Crystal & Symmetry & Functional & Result \\
\hline
BaRh₃Ga₂ & No. 191 & DFT-r2SCAN & field gradient Vzz (Ba) 13.6 ×10²¹ V/m²; field gradient's asymmetry (Ba) 0.00; quadrupole coupling size (Ba) 77.3 MHz; highest NQR line (Ba) 38.7 MHz; field gradient Vzz (Rh) -6.72 ×10²¹ V/m²; field gradient's asymmetry (Rh) 0.71 \\
ZnCoF6 & P-31c & r2SCAN+U & field gradient Vzz (Zn) -1.58 ×10²¹ V/m²; field gradient's asymmetry (Zn) 0.00; quadrupole coupling size (Zn) 4.66 MHz; highest NQR line (Zn) 1.40 MHz; field gradient Vzz (Co) 14.1 ×10²¹ V/m²; field gradient's asymmetry (Co) 0.00 \\
Ti₃V₂Ga₃ & No. 71 & DFT-r2SCAN & field gradient Vzz (V) 2.26 ×10²¹ V/m²; field gradient's asymmetry (V) 0.91; quadrupole coupling size (V) 2.84 MHz; highest NQR line (V) 0.555 MHz \\
TaVMo₆ & No. 123 & DFT-r2SCAN & field gradient Vzz (Ta) 0.46 ×10²¹ V/m²; field gradient's asymmetry (Ta) 0.00; quadrupole coupling size (Ta) 35.0 MHz; highest NQR line (Ta) 7.50 MHz; field gradient Vzz (V) -0.15 ×10²¹ V/m²; field gradient's asymmetry (V) 0.00 \\
Rb2HfBrCl5 & I4mm & r2SCAN+rVV10 & field gradient Vzz (Rb) -0.74 ×10²¹ V/m²; field gradient's asymmetry (Rb) 0.11; quadrupole coupling size (Rb) 2.37 MHz; highest NQR line (Rb) 1.19 MHz; field gradient Vzz (Hf) 5.17 ×10²¹ V/m²; field gradient's asymmetry (Hf) 0.00 \\
Y₃Mg₃PdPt₂ & No. 189 & DFT-r2SCAN & field gradient Vzz (Y) 3.68 ×10²¹ V/m²; field gradient's asymmetry (Y) 0.15; field gradient Vzz (Mg) -0.41 ×10²¹ V/m²; field gradient's asymmetry (Mg) 0.83; quadrupole coupling size (Mg) 1.95 MHz; highest NQR line (Mg) 0.531 MHz \\
C₆H₁₂N₂O₅S & No. 2 & r2SCAN+rVV10 & field gradient Vzz (S) 0.89 ×10²¹ V/m²; field gradient's asymmetry (S) 0.62; quadrupole coupling size (S) 1.49 MHz; highest NQR line (S) 0.791 MHz \\
Hf₃NiCu₂Zn₃ & No. 189 & DFT-r2SCAN & field gradient Vzz (Zn) -1.58 ×10²¹ V/m²; field gradient's asymmetry (Zn) 0.06; quadrupole coupling size (Zn) 4.66 MHz; highest NQR line (Zn) 1.40 MHz \\